Calculated properties

r2SCAN with spin–orbit coupling predicts that conduction electrons in BaSe3 (space group P-421m) has a maximum power factor per unit relaxation time (PF/τ) for Seebeck magnitudes ≥ 100 μV/K at room temperature of 6.2 ×10¹⁰ W/(m K² s).
TM predicts that InPbCrF6 (space group P3) has a m_e* of 1.11 m_e.
DFT-LDA predicts that ScZrZn (space group P4/nmm) (with the lattice vectors of ScZrAl) has a calculated energy band gap of 0.00 eV.
r2SCAN+rVV10 gives CaMnTe2 (space group P-3m1) (remark: without LO-TO splitting) a highest-frequency Γ mode without LO–TO splitting of 232 cm-1.
r2SCAN meta-GGA predicts that Pr2AlGe6 (space group C2/m) has a Pr 5d PDOS at E_F (states/eV/Pr atom) of 0.41, an Al 3p PDOS at E_F (states/eV/Al atom) of 0.067, a Ge 4s PDOS at E_F (states/eV/Ge atom) of 0.044 and a Ge 4p PDOS at E_F (states/eV/Ge atom) of 0.15.
r2SCAN meta-GGA gives NiPdGe (space group P4/nmm) an electrical resistivity due to phonon scattering at room temperature in the direction of highest conductivity, calculated with r²SCAN of 11.38 uOhm cm, a resistivity anisotropy ρ_max/ρ_min (r2SCAN) of 1.07, a r2SCAN electron-phonon resistivity at 77 K in the Ziman approximation of 2.13 uOhm cm, a temperature coefficient of the phonon-limited resistivity at room temperature in r2SCAN of 0.354 % per K, a τ_Drude (300 K, r2SCAN) of 35.4 fs and a ħω_p (r²SCAN) of 3.45 eV.
r2SCAN meta-GGA gives AgCd2AlO4 (space group I-42m) a calculated smallest direct gap of 0.66 eV.
HSE06 hybrid DFT predicts that NaLi2Rh3O6 (space group R-3) has a m_e* of 0.78 m_e.